First-principles data

Q: What does HSE06 hybrid DFT give for Li₄Cu₆Mg₂As₄S₁₃ (I4̄2m, No. 121)?
A: The formation energy is -0.71 eV per atom.

Task: estimate the r2SCAN meta-GGA result for SmPS (Pnma, No. 62) (evaluated at temperature T = 600 K).
Answer: median speed (heat carriers along the best direction) 1.9 km/s and median lifetime (heat carriers along the best direction) 5.5 ps

Q: What does r²SCAN+rVV10 shifted to the HSE06 gap give for LiMnO₄·3H₂O (P6₃mc, No. 186)?
A: The onset of direct absorption at 1 per μm is 3.47 eV, the calculated onset above band gap is 0.01 eV, the onset of direct absorption at 10 per μm is 3.49 eV, the direct absorption at 589 nm is 0.00 per μm and the efficiency of an ideal solar cell 0.5 μm thick by direct absorption is 1.4 %.

Task: estimate the r²SCAN+U and HSE06 result for CoPO4 (Pnma).
Answer: electronic permittivity 4.18, ionic permittivity 9.27, refractive index 2.04, birefringence 0.352, reflectance below the gap 0.118 and electronic polarisability 8.23 Å³ per formula unit